Formula	Space group	Case	Theory	Remark	Result
Rb2Na3ReO6	C2/m	interstitial H	r²SCAN with HSE06 band edges	further charges may be stable	free-to-bound emission linewidth at 300 K (hole capture in charge state 0) 0.68 eV
Bi3GaS6	Cmc21	Fe on Ga's site	r²SCAN+rVV10 with HSE06 band edges	further charges may be stable	free-to-bound emission linewidth at 300 K (hole capture in charge state -1) 0.28 eV
zirconium molybdate	C2/m	point defect Nb_Zr	HSE06	-	free-to-bound emission linewidth at 300 K (hole capture in charge state 0) 0.58 eV
K2NiF4-type rubidium tetrachlorocadmate	-	point defect Cdᵢ	r²SCAN+rVV10 with HSE06 band edges	further charges may be stable	free-to-bound emission linewidth at 300 K (hole capture in charge state 0) 0.65 eV
TlDySe2	R-3m	interstitial Dy	r²SCAN+rVV10 with HSE06 band edges	-	full width at half maximum of the emission band at 300 K for electron capture at charge +2 0.34 eV
Lu3 O6 Sc1	R3̄	point defect F_O, frac. coords [0.03, 0.21, 0.4], Wyckoff symbol 18f	r²SCAN with HSE06 band edges	-	free-to-bound emission linewidth at 300 K (hole capture in charge state 0) 0.67 eV
Nb2O5	P1	F on O's site, site 1a at 0.86 0.31 0.41	r²SCAN with HSE06 band edges	further charges may be stable	free-to-bound emission linewidth at 300 K (hole capture in charge state 0) 0.63 eV
As2 Mg1 O8 Zn2	P2₁/c	point defect N_O, on the 4e position, fractional coordinates 0.21, 0.57, 0.14	r²SCAN with HSE06 band edges	further charges may be stable	free-to-bound emission linewidth at 300 K (hole capture in charge state -1) 0.65 eV
BaSn(PO4)2	C2/m	Cl on O's site, site 4i at 0.31 0 0.88	r²SCAN with HSE06 band edges	-	free-to-bound emission linewidth at 300 K (hole capture in charge state -1) 0.84 eV
Li7NbO6	R3	O vacancy, site 9b at 0.05 0.68 0.1	r²SCAN with HSE06 band edges	The perfect crystal gains by a distortion that a defect or a carrier set off in another calculation, so it is probably unstable at 0 K, and these numbers are for the undistorted form	free-to-bound emission linewidth at 300 K (hole capture in charge state +1) 0.71 eV
gold(III) oxide	Fdd2	point defect F_O, Wyckoff site 8a, x = 0, y = 0, z = 0.06	r²SCAN with HSE06 band edges	-	free-to-bound emission linewidth at 300 K (hole capture in charge state 0) 0.24 eV
α-Si3N4	P31c	S on N's site, site 6c at 0.0 0.69 0.04	r²SCAN with HSE06 band edges	-	free-to-bound emission linewidth at 300 K (hole capture in charge state -1) 0.83 eV
gallium(III) sulfide	Imm2	point defect Zn_Ga	r²SCAN with HSE06 band edges	further charges may be stable	full width at half maximum of the emission band at 300 K for electron capture at charge 0 0.43 eV
Cd1 Te3 Zn2	Cc	point defect Teᵢ	r²SCAN+rVV10 with HSE06 band edges	-	full width at half maximum of the emission band at 300 K for electron capture at charge +1 0.24 eV
In2 Li2 Se6 Si1	Cc	point defect Mg_In, Wyckoff site 4a, x = 0.02, y = 0.4, z = 0.31	r²SCAN+rVV10 with HSE06 band edges	-	full width at half maximum of the emission band at 300 K for electron capture at charge 0 0.48 eV
Al3 N4 Y1	Cm	point defect Va_Y	r²SCAN with HSE06 band edges	further charges may be stable	free-to-bound emission linewidth at 300 K (hole capture in charge state -1) 0.58 eV
alpha-quartz-type gallium arsenate	-	point defect Ga_As	r²SCAN with HSE06 band edges	-	free-to-bound emission linewidth at 300 K (hole capture in charge state -2) 0.54 eV
Ba1 P8	P1̄	point defect Ge_P, lattice site 2i, frac. coords [0.1, 0.73, 0.96]	r²SCAN with HSE06 band edges	-	full width at half maximum of the emission band at 300 K for electron capture at charge 0 0.24 eV
Ga1 Mg1 O4 Sc1	Imma	point defect Zr_Sc	r²SCAN with HSE06 band edges	further charges may be stable	free-to-bound emission linewidth at 300 K (hole capture in charge state 0) 0.62 eV
Ac1 Bi3 S6	P2₁/m	point defect Sn_Bi, on the 2e position, fractional coordinates 0.06, 0.25, 0.16	r²SCAN+rVV10 with HSE06 band edges	further charges may be stable	free-to-bound emission linewidth at 300 K (hole capture in charge state -1) 0.37 eV
Bi1 O6 V1 Zn2	P1̄	point defect Va_Bi	r²SCAN with HSE06 band edges	-	full width at half maximum of the emission band at 300 K for electron capture at charge -2 0.61 eV
PtS2	R-3m	Cl on S's site	r²SCAN+rVV10 with HSE06 band edges	-	free-to-bound emission linewidth at 300 K (hole capture in charge state 0) 0.36 eV
BaAgTeF	P4/nmm	V on Ag's site	r²SCAN+rVV10 with HSE06 band edges	-	free-to-bound emission linewidth at 300 K (hole capture in charge state 0) 0.30 eV
Ba4 O10 Pt1 Ti2	Cmce	point defect Va_O, frac. coords [0, 0.23, 0.35], Wyckoff symbol 8f	r²SCAN with HSE06 band edges	further charges may be stable	free-to-bound emission linewidth at 300 K (hole capture in charge state +1) 0.72 eV